NaGeNbO5 in P21/c; r2SCAN+rVV10; formation energy -2.4 eV atom⁻¹
BaCu2Te2 in I4/mmm; PBE; formation energy -0.7 eV atom⁻¹
ordered Mg2Si0.75Ge0.25 in Pm-3m; PBEsol; formation energy -0.2 eV atom⁻¹
La2Ge in I4/mcm; PBE; formation energy -0.6 eV atom⁻¹
Mg3In2N4 in C2; r2SCAN; formation energy -0.4 eV atom⁻¹
ZrTiTe4 in P2/m; LDA (remark: doubtful: it includes the strain energy of another functional's geometry); formation energy -0.8 eV atom⁻¹
WSiC2 in P-4m2; LDA; formation energy 0.3 eV atom⁻¹
Zr2As in I4/mmm; r2SCAN; formation energy -1.0 eV atom⁻¹
LiFe2As2 in P4mm; r2SCAN; formation energy -0.3 eV atom⁻¹
Sr2NiMnO5 in P4/mmm; r2SCAN; formation energy -2.3 eV atom⁻¹
Ba4ZrO6 in R-3c; r2SCAN; formation energy -3.1 eV atom⁻¹
Na2Fe(SO4)F2 in C2/c; r2SCAN; formation energy -2.1 eV atom⁻¹
AlSi3C4 in P-43m; r2SCAN; formation energy -0.1 eV atom⁻¹
U2CN2 in P-3m1; r2SCAN; formation energy -1.1 eV atom⁻¹
KLaSn in P4/nmm; r2SCAN; formation energy -0.5 eV atom⁻¹
Li6CuSi2 in R-3m; r2SCAN; formation energy -0.2 eV atom⁻¹